Computed values

- SrGaCmO4 (space group #107): DFT-r2SCAN sizes of spin moments (with spin-orbit coupling, Cm) 6.23 μB